Calculated properties

PET-MAD-S 1.6 (machine-learned potential) gives AuLiSe [P63/mmc] a unit cell volume (Z = 2) of 121.7 Å³.

rev-vdW-DF2 gives TiVC [R3m] a unit cell volume (hexagonal axes) of 107.2 Å³ and a number of atoms in the cell of 9.

r²SCAN+rVV10 predicts that AgK5I4 [I4/mmm] has a unit cell volume of 850.8 Å³ and a number of atoms in the cell of 20.

r²SCAN+D3(BJ) gives InSr [Pm-3m] a unit cell volume of 65.13 Å³ and a number of atoms in the cell of 2.

HSE06+D3 gives GaInTe2 [Cm] a unit cell volume (24 atoms) of 738.0 Å³.

GFN1-xTB (tight binding) predicts that SnSi5Ge5C [Pm] has a unit cell volume of 254.5 Å³, a number of formula units Z of 1 and a volume per atom of 21.21 Å³.

PET-OMat-S (machine-learned potential) predicts that anti-bixbyite Mg3P2 has a unit cell volume (80 atoms) of 1754 Å³.

r²SCAN+rVV10 gives BiK7Te2 [Immm] a unit cell volume of 846.4 Å³, a number of atoms in the cell of 20 and a volume per atom of 42.32 Å³.

r²SCAN+rVV10 predicts that Na4SnO3 [Cc] has a unit cell volume of 520.6 Å³ and a number of atoms in the cell of 32.

r2SCAN meta-GGA predicts that Al3ScBN5 [Cm] has a unit cell volume (Z = 2) of 202.8 Å³ and a volume per atom of 10.14 Å³.

r²SCAN+rVV10 gives Zn3Cs2S4 [C222] a unit cell volume (18 atoms) of 448.2 Å³ and a volume per atom of 24.90 Å³.

r2SCAN meta-GGA gives AlIr2Nb [Fm-3m] a unit cell volume of 243.8 Å³ and a number of formula units Z of 4.

PET-OMat-S (machine-learned potential) predicts that VNbTi [P4/nmm] has a unit cell volume (Z = 2) of 98.48 Å³.

PET-MAD-S 1.6+D3(BJ) (machine-learned potential) predicts that Bi4AsO4Br [C2/m] has a unit cell volume (Z = 2) of 378.2 Å³.

rSCAN predicts that VZr2Hf2N5 [R-3m] has a unit cell volume (hexagonal axes, Z = 3) of 334.9 Å³.

PET-OMat-S (machine-learned potential) predicts that IrTe2 [P-3m1] has a unit cell volume (Z = 1) of 75.98 Å³.